DFT results

At the r²SCAN+rVV10 with HSE06 band edges level, the Sn_i defect in chalcopyrite-type zinc tin antimonide (in the growth limit that most favours this defect) (remark: further charges may be stable) shows a formation energy with Fermi level at valence band top (charge +2) of 1.85 eV and a formation energy with Fermi level at valence band top (charge 0) of 2.67 eV.
At the r2SCAN level, Y2PdAuGa4 (space group Amm2) (remark: metallic, and in good metals electrons carry most of the heat) shows a bulk over shear modulus of 1.73, a longitudinal sound speed of 4.68 km/s, a transverse sound speed of 2.67 km/s, a mean sound speed of 2.97 km/s, a Debye temperature of 334 K and a minimum lattice thermal conductivity of 0.79 W/(m K).
According to r²SCAN+U, Ce2SeF4 (space group R-3m) has a formation energy of -3.98 eV per atom.
According to r²SCAN+rVV10, BaZrSb2 (space group R-3m) has a permittivity at 633 nm (ε1) of 3.5 and a permittivity at 633 nm (ε2) of 8.5.
According to r2SCAN, AgCuZrS3 (space group Pnma) has a band centre from the valence band top (filled shells, S 3p) of -3.45 eV.
As measured, HfSi (Pnma) has a density of 10.27 g/cm³ (FeB type). At the r2SCAN level, FeB-type HfSi (space group Pnma) shows a density of 10.14 g/cm³, an energy above competing phases of -85 meV/atom, a cohesive energy of 6.41 eV/atom and a states at Fermi level of 0.19 per eV per atom.
According to r2SCAN, Sr2ZnIn (space group P4/mmm) has a nearest neighbours (Sr–In) of 3.45 Å and a nearest neighbours (Sr–Zn) of 3.45 Å.
At the PBEsol level, ZnBr3 (space group C2) shows a lowest optical phonon at the zone centre (negative if imaginary) of 28.40 cm⁻¹, a mean electronic relative permittivity of 3.820 and a long-wavelength refractive index (mean over directions) of 1.954.